First-principles data

Q: What does r2SCAN give for BaCaGa2 (Pnma)?
A: The σ_abs/V for a small spherical nanoparticle in water at λ = 400–700 nm is 25 μm²/μm³ and the σ_abs/V for a small spherical nanoparticle in water at λ = 700–1350 nm is 5.2 μm²/μm³.

Task: estimate the r2SCAN result for MnNbNi₆ (P4/mmm).
Answer: σ_abs/V for a small spherical nanoparticle in water at λ = 400–700 nm 8.9 μm²/μm³ and σ_abs/V for a small spherical nanoparticle in water at λ = 700–1350 nm 2.6 μm²/μm³

Task: estimate the r2SCAN result for CaIr₂LaMg₄ (Amm2).
Answer: σ_abs/V for a small spherical nanoparticle in water at λ = 400–700 nm 19 μm²/μm³ and σ_abs/V for a small spherical nanoparticle in water at λ = 700–1350 nm 6.7 μm²/μm³

Q: What does r2SCAN give for Au₃GeSr (I4mm)?
A: The σ_abs/V for a small spherical nanoparticle in water at λ = 400–700 nm is 22 μm²/μm³ and the σ_abs/V for a small spherical nanoparticle in water at λ = 700–1350 nm is 5.6 μm²/μm³.